DFT results

Calculations on orthorhombic SrCaPt₂Ga (Imm2) with r2SCAN meta-GGA yield an E_form of -0.96 eV/atom.
With r2SCAN meta-GGA, we obtain for CoAl2 (Fm-3m) an E_form of -0.19 eV/atom.
With r2SCAN meta-GGA, we obtain for K4Dy3BiS8 (R-3m) an E_form of -1.88 eV/atom.
Calculations on TiCo2Ni (P4/mmm) with r2SCAN meta-GGA yield an E_form of -0.27 eV/atom.
Calculations on monoclinic KInSe₂ (C2/c) with r²SCAN+rVV10 yield an E_form of -1.10 eV/atom.
With r2SCAN meta-GGA, we obtain for rhombohedral Na₄PaNp₃N₈ (R3̄m) an E_form of -1.20 eV/atom.
Calculations on monoclinic Al₃GaS₄Se₂ (Cm) with DFT-LDA yield an E_form of -0.95 eV/atom.
Calculations on trigonal Ni₂InSn₂ (P3m1) with DFT (PBEsol) yield an E_form of -0.16 eV/atom.
With MACE-MPA-0 (machine-learned potential), we obtain for triclinic Ag₂AlGaSTe₃ (P1) an E_form of -0.40 eV/atom.
Calculations on Sr4Au5Ge3 (Cm) with r2SCAN meta-GGA yield an E_form of -0.76 eV/atom.
With HSE06 hybrid DFT, we obtain for hexagonal Cs₄Na₂AsP (P6̄m2) (remark: doubtful: it relaxed to a cell whose proportions differ from the given one's by over 8%) an E_form of -0.31 eV/atom.
With PBE+D3, we obtain for cubic TbIG (Ia3̄d) an E_form of -2.21 eV/atom.
Calculations on D03 Fe₃Ga with vdW-DF2 yield an E_form of 0.03 eV/atom.
Calculations on orthorhombic Y₃Pd₂Zn₉ (Immm) with r2SCAN meta-GGA yield an E_form of -0.51 eV/atom.
With MACE-MPA-0 (machine-learned potential), we obtain for tetragonal FeCoGaGe (P4/mmm) (2 + 2 superlattice) an E_form of -0.10 eV/atom.
With rVV10, we obtain for TiPdPtTe3Se3 (R3) an E_form of -0.44 eV/atom.